First-principles data

Crystal & Symmetry & Functional & Remark & Result \\
\hline
monoclinic MnAu$_3$In & P2$_1$/m, No. 11 & r2SCAN meta-GGA & - & cell volume (10 atoms) 178.9 Å³ \\
MnFePtCo & Pmmm & DFT (PBEsol) & - & cell volume (Z = 1) 48.01 Å³; volume per atom 12.00 Å³ \\
trigonal Ca$_2$MgO$_3$ & P$\bar{3}$m1, No. 164 & SevenNet-0 (machine-learned potential) & - & cell volume (Z = 1) 75.75 Å³ \\
trigonal InGaTe & P3m1, No. 156 & HSE06 hybrid DFT & - & cell volume (Z = 1) 84.18 Å³ \\
trigonal BaCaAu$_2$Bi$_2$ & P$\bar{3}$m1, No. 164 & PET-MAD-S 1.6 (machine-learned potential) & - & cell volume 179.3 Å³; number of formula units Z 1 \\
rhombohedral InAl$_3$O$_6$ & R3, No. 146 & DFT-LDA & - & cell volume (hexagonal axes) 277.7 Å³; number of formula units Z 3 \\
hexagonal SrBi$_2$O$_6$ & P6$_3$/mcm, No. 193 & r2SCAN meta-GGA & - & cell volume (Z = 2) 291.8 Å³ \\
rhombohedral Zn$_3$HgTe$_4$ & R3m, No. 160 & DFT (PBEsol) & - & cell volume (hexagonal axes) 707.4 Å³; number of formula units Z 3; volume per atom 29.48 Å³ \\
monoclinic Cs$_3$PbBr$_5$ & C2/c, No. 15 & r2SCAN+rVV10 & - & cell volume 4486 Å³; number of atoms in the cell 108; volume per atom 41.54 Å³ \\
monoclinic Ba$_2$AuIn$_3$ & Cm, No. 8 & r2SCAN+SOC & - & cell volume (Z = 2) 370.7 Å³ \\
rhombohedral ScInN$_2$ & R$\bar{3}$m, No. 166 & DFT (PBEsol) & - & cell volume (hexagonal axes) 142.3 Å³; number of atoms in the cell 12; volume per atom 11.86 Å³ \\
trigonal CaSnF$_6$ & P312, No. 149 & r2SCAN meta-GGA & - & cell volume (Z = 1) 121.9 Å³; volume per atom 15.24 Å³ \\
trigonal Ga$_6$P$_2$AsSb$_3$ & P3m1, No. 156 & rSCAN & doubtful: the cell isn't fully relaxed & cell volume (Z = 1) 299.0 Å³ \\
orthorhombic Sc$_3$TaO$_7$ & C222$_1$, No. 20 & r2SCAN meta-GGA & - & cell volume 512.6 Å³; number of formula units Z 4 \\
tetragonal Mn$_3$Ta$_2$O$_8$ & I4$_1$/a, No. 88 & r2SCAN meta-GGA & - & cell volume 1238 Å³; number of formula units Z 8; volume per atom 11.90 Å³ \\
orthorhombic Cd$_2$Hg$_3$S$_3$Se$_2$ & Imm2, No. 44 & PET-OMat-S (machine-learned potential) & - & cell volume 562.6 Å³; number of formula units Z 2 \\
trigonal YScN$_2$ & P3m1, No. 156 & DFT (PBEsol) & - & cell volume (12 atoms) 152.7 Å³ \\
tetragonal MnGaB & I4/mmm, No. 139 & r2SCAN meta-GGA & - & cell volume 139.7 Å³; number of formula units Z 4; volume per atom 11.64 Å³ \\
orthorhombic Fe$_3$Pt$_4$Ni$_4$ & Immm, No. 71 & DFT (PBEsol) & - & cell volume (22 atoms) 275.2 Å³ \\
orthorhombic CsPOS$_2$ & Immm, No. 71 & r2SCAN+rVV10 & - & cell volume (20 atoms) 571.0 Å³ \\
tetragonal NiRhAs & P4/nmm, No. 129 & r2SCAN meta-GGA & - & cell volume (6 atoms) 78.48 Å³ \\
Mn3CuAl3Si & Amm2 & r2SCAN meta-GGA & - & cell volume (16 atoms) 210.7 Å³ \\
monoclinic Al$_2$Cu & C2/m, No. 12 & EAM (force field) & - & cell volume 162.5 Å³; number of formula units Z 4 \\
CaAl & P21/m & r2SCAN meta-GGA & - & cell volume (8 atoms) 215.8 Å³; volume per atom 26.98 Å³ \\